First-principles data

## Na2YNpSe4 (space group P2/m)
r²SCAN+rVV10 results
energy above the ground-state hull: 3 meV/atom
cohesive energy: 4.65 eV atom⁻¹
mass density: 5.51 g/cc
formation energy per atom including spin-orbit coupling: -1.836 eV atom⁻¹